First-principles data

Task: estimate the r²SCAN+rVV10 shifted to the HSE06 gap result for Br2 Cl1 Rh1 (Fddd, orthorhombic).
Answer: refractive index n (λ → ∞) 2.42, electronic dielectric constant 5.86, refractive index at a wavelength of 589 nm 2.63, optical anisotropy Δn in the long-wavelength limit 0.172, Δn at 589 nm 0.233 and νd 7.1

Task: estimate the HSE06+SOC result for electrons in MoO3-II (P21/m).
Answer: S at carrier concentration 1e+18 cm⁻³ and T = 900 K -726 uV/K, S at carrier concentration 1e+19 cm⁻³ and T = 900 K -528 uV/K, S at carrier concentration 1e+20 cm⁻³ and T = 900 K -331 uV/K and S at carrier concentration 1e+21 cm⁻³ and T = 900 K -146 uV/K

Task: estimate the r2SCAN meta-GGA result for B1 Pt2 (P2_1/c, monoclinic).
Answer: D(EF) 0.26 per eV per atom

Q: What does HSE06+D3 give for C6H6INO (P2_1, monoclinic)?
A: The cell volume per atom is 11.7 A^3/atom.

Task: estimate the r²SCAN+rVV10 with HSE06 band edges result for Nb at the Mo position in Mo2 S3 Se1 (P3m1, trigonal) (site 1a at 0 0 0, in the growth that favours it most).
Answer: formation energy with the Fermi level at midgap -0.31 eV

Q: What does GGA-PBEsol give for Ge1 K2 O4 Zn1 (I-4, tetragonal) (on the lattice of K2CdGeO4)?
A: The lowest optical phonon frequency at Γ (imaginary shown as negative) is 58.24 1/cm, the average ε∞ is 3.182, the directionally averaged long-wavelength refractive index is 1.784 and the double refraction (ne − no) is -0.025.

Task: estimate the r2SCAN meta-GGA result for Al20 Ce1 V2 (Fd-3m, cubic).
Answer: G 72.5 GPa, elastic modulus (E) 176 GPa, Poisson's ratio 0.21, D_calc 3.46 g/cm^3, modulus of hydrostatic compression 102 GPa and universal elastic anisotropy index 0.06

Task: estimate the r2SCAN meta-GGA result for pyrochlore In2Ir2O7.
Answer: on-site magnetic moment m_Ir 0.47 μ_B

Q: What does r2SCAN meta-GGA give for Ir2 Ni5 Rh5 (C2/m, monoclinic)?
A: The average Ni Bader charge is 0.22 e, the average Rh Bader charge is -0.09 e and the average Ir Bader charge is -0.33 e.

Q: What does r²SCAN+rVV10 give for C8H8ClNO2 (P2_1, monoclinic)?
A: The zz component of the N electric-field-gradient tensor in its principal axis system is -7.72 ×10²¹ V/m², the N quadrupolar asymmetry parameter ηQ is 0.36, the absolute value of the nuclear quadrupole coupling constant of nitrogen is 3.82 MHz, the maximum nitrogen nuclear quadrupole resonance (NQR) frequency is 3.20 MHz, the zz component of the Cl electric-field-gradient tensor in its principal axis system is 35.0 ×10²¹ V/m² and the Cl quadrupolar asymmetry parameter ηQ is 0.05.

Task: estimate the HSE06+D3 result for ZrS2Br2 (C2/m).
Answer: unit-cell edge length a 6.752 Å, b-axis lattice constant 12.05 Å, cell length c 7.151 Å, D_calc 3.850 g/cm^3, average distance from each atom to its closest neighbor 2.415 Å and angle between the a and c axes of the conventional cell 110.9 degrees

Task: estimate the r2SCAN meta-GGA result for F6 Li2 Zr1 (P-31m, trigonal).
Answer: highest phonon frequency ω_max 634 1/cm, highest Γ-point LO phonon wavenumber 634 1/cm, average phonon frequency 298 1/cm, Debye temperature ΘD based on the mean phonon frequency ⟨ω⟩ 571 K, largest gap in the phonon spectrum 0 1/cm and phonon zero-point energy EZP 55.4 meV atom⁻¹

Q: What does PBEsol+SOC give for Dy1 H1 O2 (P2_1/m, monoclinic)?
A: The maximum site-projected spin moment is 4.755 μ_B and the maximum on-site orbital magnetic moment (absolute value) is 2.653 μ_B.
Experiment gives it an ordered moment of 9.4 μB (monoclinic, for Dy, 4.2 K).

Task: estimate the HSE06@PBE result for montroydite (HgO) (-1.5% uniaxial strain along [100]).
Answer: calculated direct gap Eg,dir 2.691 eV

Task: estimate the r2SCAN meta-GGA result for Ge1 Pb1 Si2 Sn4 (Cm, monoclinic) (+3% biaxial strain in the (001) plane, other dimensions held) (remark: without LO-TO splitting).
Answer: highest phonon wavenumber at q = 0 (without LO–TO splitting) 338 1/cm

Task: estimate the HSE06 hybrid DFT result for N at the S position in arsenopyrite-type RuSbS.
Answer: (+1/0) level relative to the valence band maximum 0.36 eV, (+1/0) level's depth below the conduction band minimum 1.18 eV, (0/−1) level relative to the valence band maximum 0.45 eV and (0/−1) level's depth below the conduction band minimum 1.09 eV

Task: estimate the DFT-LDA result for a (110) slab of Ir1 Se1 Sn1 (P2_1/c, monoclinic) (8.6 Å film) (remark: doubtful: it includes the strain energy of another functional's geometry).
Answer: specific surface energy 1.66 J/m²

Q: What does r2SCAN meta-GGA give for Dy1 Pd4 Si3 (P4/mmm, tetragonal) (remark: 4f moments left out)?
A: The net magnetic moment μ is 0.00 μB per atom.

Q: What does HISS give for Co1 P2 U1 (I4/mmm, tetragonal)?
A: The N(E) within ~0.2 eV of EF is 0.358 states/eV per atom, the electron spin polarization in an energy window around EF is -43.40 % and the maximum site-projected spin moment is 1.753 μ_B.

Q: What does r²SCAN+rVV10 give for Cmc21 Si2N2O(110) on Pbcn BiVO4(010)?
A: The work of interfacial separation is 2.13 J/m², the minimum interfacial distance is 1.66 Å and the interface dipole Δ is 0.02 eV.

Q: What does r²SCAN+rVV10 give for TeO2(100)/La2Pd2O5(111)?
A: The work of interfacial separation is 1.20 J/m², the minimum interfacial distance is 2.00 Å and the interface dipole Δ is -0.488 eV.

Q: What does HSE06 hybrid DFT give for a missing Si atom in N2 Si1 Sr1 (P2_1/c, monoclinic)?
A: The (+2/+1) level relative to the valence band maximum is 1.44 eV, the (+2/+1) level's depth below the conduction band minimum is 2.63 eV, the (−3/−4) level relative to the valence band maximum is 2.05 eV and the (−3/−4) level's depth below the conduction band minimum is 2.02 eV.

Task: estimate the HSE06 hybrid DFT result for the Mn 2p3/2 core level of F6 Mn1 Ni1 (R-3, rhombohedral).
Answer: binding energy EB (E_VBM = 0) 640.27 eV

Q: What does r²SCAN+rVV10 with HSE06 band edges give for a missing Hg atom in Cd1 Hg1 Mg2 Se4 (I-42m, tetragonal)?
A: The number of unpaired electrons (q = +2) is 0.00, the number of unpaired electrons (q = -1) is 1 and the number of unpaired electrons (q = -2) is 0.00.

Q: What does r²SCAN+SOC give for tetragonal Mg2CoH5 (remark: The undoped crystal's own electrons and holes change the coefficient by 10 μV/K or more up to 10¹⁹ per cm³ at 600 K and up to 10²⁰ at 900 K, and the second set's often at heavier doping and lower temperature too. Those values, of which some even have their sign reversed, hang on the gap, and on giving electrons and holes the same relaxation time. r2SCAN usually makes a gap too narrow. HSE06 gives these bands a gap of 1.32 eV)?
A: The relaxation-time-normalized electrical conductivity of the undoped crystal parallel to the a axis at 300 K is 0.0013 ×10¹⁸ per Ω m s, the relaxation-time-normalized electrical conductivity of the undoped crystal parallel to the a axis at 600 K is 0.16 ×10¹⁸ per Ω m s, the relaxation-time-normalized electrical conductivity of the undoped crystal parallel to the a axis at 900 K is 1.0 ×10¹⁸ per Ω m s, the c-axis electrical conductivity per relaxation time σ/τ of the undoped material at 300 K is 0.0023 ×10¹⁸ per Ω m s, the c-axis electrical conductivity per relaxation time σ/τ of the undoped material at 600 K is 0.26 ×10¹⁸ per Ω m s and the c-axis electrical conductivity per relaxation time σ/τ of the undoped material at 900 K is 1.5 ×10¹⁸ per Ω m s.

Q: What does r2SCAN meta-GGA give for As1 Cu3 S2 Se2 (C2, monoclinic)?
A: The C11 is 112 GPa, the C12 is 60.9 GPa, the C13 is 47.3 GPa, the C22 is 99.2 GPa, the C23 is 61.2 GPa and the C33 is 116 GPa.

Q: What does HSE06 hybrid DFT give for C10H7F2N3O (P-1, triclinic)?
A: The calculated direct gap Eg^dir is 4.29 eV and the calculated E_gap with SO coupling is 4.23 eV.

Q: What does r²SCAN+rVV10 give for Br8 I2 K1 U1 (P-1, triclinic)?
A: The E_above_hull is 42 meV atom⁻¹, the cohesive energy (E_coh) is 2.84 eV/atom, the D_calc is 4.06 g/cm^3 and the formation energy per atom including spin-orbit coupling is -1.048 eV/atom.

Q: What does r2SCAN meta-GGA give for BeHgZn2Se4 (R3m)?
A: The unit-cell edge length a is 3.988 Å, the cell length c is 39.86 Å, the D_calc is 5.954 g/cm^3, the average distance from each atom to its closest neighbor is 2.393 Å, the minimum distance from Be to its nearest neighbors is 2.214 Å and the d_max from Be to its first coordination shell is 2.388 Å.

Task: estimate the r2SCAN meta-GGA result for Au2 Mg1 Zn1 (P6_3/mmc, hexagonal).
Answer: imaginary part of the interband dielectric function at 3 eV 7.5 and imaginary part of the interband dielectric function at 5 eV 4.1

Q: What does r2SCAN meta-GGA give for Gd4 O4 Se3 (Amm2, orthorhombic)?
A: The E_above_hull is 0.0 meV atom⁻¹, the cohesive energy (E_coh) is 6.23 eV/atom and the D_calc is 7.52 g/cm^3.
Experiment gives Gd4 O4 Se3 (phase not stated) a density of 7.5 g/cm³ (X-ray density).

Task: estimate the r2SCAN meta-GGA result for Mg1 Pd6 Sc5 (Immm, orthorhombic).
Answer: imaginary part of the interband dielectric function at 0.5 eV 74, imaginary part of the interband dielectric function at 0.75 eV 33, imaginary part of the interband dielectric function at 1 eV 15, imaginary part of the interband dielectric function at 1.25 eV 8.5, imaginary part of the interband dielectric function at 1.5 eV 5.8 and imaginary part of the interband dielectric function at 2 eV 4.7